Calculated properties

HSE gives IrRhSn (space group Pnma) a conventional cell volume (Z = 4) of 188.1 Å³.

SOGGA predicts that Al4Sb3As (space group R-3m) has a unit cell volume (hexagonal axes) of 516.4 Å³, a number of atoms in the cell of 24 and a volume per atom of 21.52 Å³.

PET-OMAD-S (machine-learned potential) predicts that BaCd2Sb2 (space group P-3m1) has a volume of the conventional unit cell (Z = 1) of 157.1 Å³.

GGA-PBE predicts that Li2HOI (space group #62) has a unit-cell volume (Z = 4) of 392.9 Å³.

r²SCAN predicts that Zn2OH(OH) (space group #36) has a volume of the unit cell (Z = 4) of 254.6 Å³.

r²SCAN+rVV10 gives Y2PbAt2 (space group #166) a volume of the unit cell (hexagonal axes, Z = 3) of 553.4 Å³.

PET-OMAD-S (machine-learned potential) predicts that GaAlSb2 (space group #160) has a cell volume (hexagonal axes) of 346.0 Å³ and a number of formula units Z of 3.

r²SCAN predicts that CsLi2Tl2Sn2 (space group R-3m) has a unit cell volume (hexagonal axes, Z = 3) of 647.6 Å³.

GGA-PBEsol predicts that Cu2YBiO6 (space group #146) has a conventional cell volume (hexagonal axes, Z = 3) of 332.2 Å³.

GGA-PBEsol gives La4TiCAs4 (space group #187) a unit cell volume (Z = 1) of 312.1 Å³.

HSE predicts that GaScN2 (space group #12) has a cell volume V of 249.8 Å³ and a number of formula units Z of 6.

r²SCAN gives L10 MnGa a unit cell volume (Z = 1) of 28.32 Å³.

r²SCAN gives Li5AlO4 (pentalithium aluminate) (space group #115) a volume of the unit cell of 184.4 Å³, a number of formula units Z of 2 and a volume per atom of 9.220 Å³.

r²SCAN+rVV10 gives HfWTe (space group #129) a unit cell volume of 129.8 Å³, a number of formula units Z of 2 and a volume per atom of 21.64 Å³.

r²SCAN predicts that ZrRuPt2 (space group #123) has a volume of the conventional unit cell of 63.16 Å³ and a number of atoms in the cell of 4.

GGA-PBE gives rhombohedral barium metatitanate (space group #160) a conventional cell volume (hexagonal axes, Z = 3) of 202.0 Å³.

HSE gives Ca2ScIn3O8 (space group #8) a cell volume V (28 atoms) of 347.7 Å³.

PET-OMat-S (machine-learned potential) gives PtS (space group P42/mmc) a unit cell volume of 76.06 Å³ and a number of formula units Z of 2.

r²SCAN+U predicts that Ba2Co(PO4)2 (space group #14) has a unit cell volume of 764.9 Å³ and a number of formula units Z of 4.

optB88-vdW gives cubic dititanium carbide a unit cell volume (48 atoms) of 638.9 Å³.

r²SCAN+rVV10 predicts that V2O5 (divanadium pentoxide) (space group #14) has a cell volume of 341.6 Å³ and a number of atoms in the cell of 28.

r²SCAN gives PtIr2NiGe4 (space group Pm) a unit cell volume of 122.9 Å³, a number of formula units Z of 1 and a volume per atom of 15.36 Å³.

PBE+U gives FeNi3Ge2O8 (space group P21/c) a cell volume V (Z = 2) of 313.6 Å³ and a volume per atom of 11.20 Å³.

GGA-PBE predicts that Ba2AlSb (space group #38) has a unit cell volume (8 atoms) of 303.3 Å³.

SevenNet-0 (machine-learned potential) predicts that Na3CuO3 (space group #136) has a cell volume V (28 atoms) of 384.1 Å³ and a volume per atom of 13.72 Å³.

GGA-PBE gives Mn2Co21B6 (space group #225) a conventional cell volume (116 atoms) of 1129 Å³.

WC gives BaScGeF (space group P4/nmm) a unit cell volume of 196.9 Å³, a number of atoms in the cell of 8 and a volume per atom of 24.61 Å³.

GGA-PBE predicts that rock-salt AlSb (space group Fm-3m) has a cell volume (Z = 4) of 190.1 Å³.

RPBE predicts that PtPdNiSi (space group #26) has a unit-cell volume (Z = 2) of 115.2 Å³.

HSE06+D3(BJ) gives Ga2TeSH2 (space group #1) a conventional cell volume of 243.8 Å³ and a number of atoms in the cell of 12.

GGA-PBE gives LiMgRhPd (space group #216) a conventional cell volume (16 atoms) of 230.6 Å³.

GFN1-xTB (tight binding) predicts that InB3N2As2 (space group R3m) has a cell volume (hexagonal axes, Z = 3) of 290.7 Å³.